Computed values

According to PBEsol, Cs2TeBr3Cl3 [Cm] (remark: doubtful: it relaxed to a cell whose proportions differ from the given one's by over 8%) has an ε(0) of 8.5.

At the r2SCAN+U and HSE06 level, FeV(PO4)2F2 [P-1] shows an ε(0) of 19.1.